Simulation summary

compound  symmetry  method  n(0)  ion-clamped dielectric constant  optical constant n at 589 nm  birefringence in the long-wavelength limit  Δn at 589 nm  energy at which direct absorption first reaches 1 per micrometre [eV]
Sc3AlSe6  Cmc21  r2SCAN shifted to the HSE06 gap  2.79  7.81  3.13  0.073  0.156  2.37